At the r2SCAN+U+rVV10 level, MnTl3Na3I8 (R-3m) shows a sodium electric field gradient (Vzz) of 0.167 ×10²¹ V/m², a Na-site field-gradient asymmetry parameter of 0.36, a Na quadrupolar coupling magnitude of 0.421 MHz, a position of the highest-frequency peak in the sodium NQR spectrum of 0.215 MHz, a thallium electric field gradient (Vzz) of -5.63 ×10²¹ V/m² and a Tl-site field-gradient asymmetry parameter of 0.59.

At the r²SCAN level, FePdAu (I4mm) shows an iron electric field gradient (Vzz) of 5.02 ×10²¹ V/m², a Fe-site field-gradient asymmetry parameter of 0.00, a palladium electric field gradient (Vzz) of 3.67 ×10²¹ V/m², a Pd-site field-gradient asymmetry parameter of 0.00, a Pd quadrupolar coupling magnitude of 58.6 MHz and a position of the highest-frequency peak in the palladium NQR spectrum of 17.6 MHz.

At the r2SCAN+rVV10 level, NbTlO3 (R-3) shows an oxygen electric field gradient (Vzz) of 1.66 ×10²¹ V/m², an O-site field-gradient asymmetry parameter of 0.88, an O quadrupolar coupling magnitude of 1.03 MHz and a position of the highest-frequency peak in the oxygen NQR spectrum of 0.277 MHz.

According to r²SCAN, NbY6O12 (R-3) has an yttrium electric field gradient (Vzz) of -8.17 ×10²¹ V/m², an Y-site field-gradient asymmetry parameter of 0.22, a niobium electric field gradient (Vzz) of 10.1 ×10²¹ V/m², a Nb-site field-gradient asymmetry parameter of 0.35, a Nb quadrupolar coupling magnitude of 78.0 MHz and a position of the highest-frequency peak in the niobium NQR spectrum of 12.9 MHz.